First-principles data

When SnMnNi2O6 (R3, no. 146) is calculated with r²SCAN+U, the formation energy relative to the convex hull is 64 meV atom⁻¹, the ρ is 6.29 g/cm^3 and the ΔH_f (incl. SOC) is -1.597 eV/atom.
When Gd2Pb2O7 (Fd-3m, no. 227) is calculated with DFT (r2SCAN), the formation energy relative to the convex hull is 0.0 meV atom⁻¹, the cohesive energy E_c is 5.33 eV/atom, the ρ is 9.00 g/cm^3 and the ΔH_f (incl. SOC) is -2.237 eV/atom.
When CdHCl (P21/c, no. 14) is calculated with DFT (r2SCAN), the formation energy relative to the convex hull is 38 meV atom⁻¹, the cohesive energy E_c is 2.22 eV/atom and the ρ is 3.94 g/cm^3.
When K5OBr2Cl (Immm, no. 71) is calculated with r²SCAN+rVV10, the formation energy relative to the convex hull is 44 meV atom⁻¹, the cohesive energy E_c is 3.06 eV/atom and the ρ is 2.42 g/cm^3.
We ran DFT (r2SCAN) on Ra3Si6O12N2 (P-3) and found that its formation energy relative to the convex hull is 0.0 meV atom⁻¹, its cohesive energy E_c is 6.21 eV/atom, its ρ is 5.35 g/cm^3 and its ΔH_f (incl. SOC) is -2.899 eV/atom.
When NpK3Br6 (P21/c, no. 14) is calculated with r²SCAN+U, the formation energy relative to the convex hull is 22 meV atom⁻¹ and the ρ is 3.71 g/cm^3.
We ran r²SCAN+rVV10 on BeCsI3 (C2/m, no. 12) and found that its formation energy relative to the convex hull is 0.0 meV atom⁻¹, its cohesive energy E_c is 2.95 eV/atom, its ρ is 4.39 g/cm^3 and its ΔH_f (incl. SOC) is -1.130 eV/atom.
We ran DFT (r2SCAN) on CdMgBaF6 (Imma, no. 74) and found that its formation energy relative to the convex hull is 50 meV atom⁻¹, its cohesive energy E_c is 4.58 eV/atom and its ρ is 5.04 g/cm^3.